{"compound": "C8H9NO9Zn", "space_group": "P-1, no. 2", "method": "r2SCAN+rVV10", "elastic constant (C44) [GPa]": 20.9, "elastic constant (C55) [GPa]": 6.8, "elastic constant (C66) [GPa]": 13.2, "elastic constant (C14) [GPa]": -3.5, "elastic constant (C15) [GPa]": 1.8, "elastic constant (C16) [GPa]": 2.0}
{"compound": "Ga2HfSc", "space_group": "Amm2, no. 38", "method": "r²SCAN", "elastic constant (C44) [GPa]": 59.1, "elastic constant (C55) [GPa]": 51.9, "elastic constant (C66) [GPa]": 119}
{"compound": "ordered TlTe0.5S1.5", "space_group": "Pnma, no. 62", "method": "r2SCAN+rVV10", "elastic constant (C11) [GPa]": 27.4, "elastic constant (C12) [GPa]": 20.6, "elastic constant (C13) [GPa]": 9.8, "elastic constant (C22) [GPa]": 47.0, "elastic constant (C23) [GPa]": 20.3, "elastic constant (C33) [GPa]": 50.1}
{"compound": "TiV2C", "space_group": "Cmcm", "method": "r²SCAN", "elastic constant (C44) [GPa]": 115, "elastic constant (C55) [GPa]": 160, "elastic constant (C66) [GPa]": 83.0}
{"compound": "Sn2GaBa2", "space_group": "C2/m, no. 12", "method": "r²SCAN", "elastic constant (C46) [GPa]": -1.1}
{"compound": "In3Zn3Hf2", "space_group": "Pmmm, no. 47", "method": "r²SCAN", "elastic constant (C11) [GPa]": 174, "elastic constant (C12) [GPa]": 63.7, "elastic constant (C13) [GPa]": 62.2, "elastic constant (C22) [GPa]": 179, "elastic constant (C23) [GPa]": 66.8, "elastic constant (C33) [GPa]": 181}
{"compound": "Bi2Y2O", "space_group": "C2/m, no. 12", "method": "r2SCAN+rVV10", "elastic constant (C11) [GPa]": 74.0, "elastic constant (C12) [GPa]": 46.7, "elastic constant (C13) [GPa]": 28.1, "elastic constant (C22) [GPa]": 116, "elastic constant (C23) [GPa]": 42.3, "elastic constant (C33) [GPa]": 121}
{"compound": "Sc6AlAs2", "space_group": "P-62m", "method": "r²SCAN", "elastic constant (C11) [GPa]": 148, "elastic constant (C12) [GPa]": 55.4, "elastic constant (C13) [GPa]": 47.8, "elastic constant (C33) [GPa]": 125, "elastic constant (C44) [GPa]": 54.0}
{"compound": "NiTe4O12", "space_group": "P1, no. 1", "method": "r2SCAN+U", "elastic constant (C44) [GPa]": 49.7, "elastic constant (C55) [GPa]": 55.4, "elastic constant (C66) [GPa]": 132, "elastic constant (C14) [GPa]": 9.9, "elastic constant (C15) [GPa]": 7.2, "elastic constant (C16) [GPa]": 2.3}
{"compound": "Zn3Zr2Ca", "space_group": "P4/mmm, no. 123", "method": "r²SCAN", "elastic constant (C11) [GPa]": 111, "elastic constant (C12) [GPa]": 64.7, "elastic constant (C13) [GPa]": 58.4, "elastic constant (C33) [GPa]": 120, "elastic constant (C44) [GPa]": 51.3, "elastic constant (C66) [GPa]": 68.2}
{"compound": "AlZn2Hf", "space_group": "P4/mmm, no. 123", "method": "r²SCAN", "elastic constant (C11) [GPa]": 208, "elastic constant (C12) [GPa]": 70.9, "elastic constant (C13) [GPa]": 70.7, "elastic constant (C33) [GPa]": 196, "elastic constant (C44) [GPa]": 87.8, "elastic constant (C66) [GPa]": 96.2}
{"compound": "Nb4InB2P", "space_group": "P-6m2", "method": "r²SCAN", "elastic constant (C11) [GPa]": 291, "elastic constant (C12) [GPa]": 117, "elastic constant (C13) [GPa]": 109, "elastic constant (C33) [GPa]": 307, "elastic constant (C44) [GPa]": 138}